## LaNb7O19 [P321], Nb 3d core level, reference: niobium, in space group 229
DFT-r2SCAN results
binding energy from the valence band top: 205.01 eV
binding energy shift: 2.71 eV
initial state part of the shift: 1.17 eV
screening part of the shift: 1.55 eV

## rankinite (tricalcium disilicate), O 1s core level
DFT-HSE06 results
binding energy from the valence band top: 527.12 eV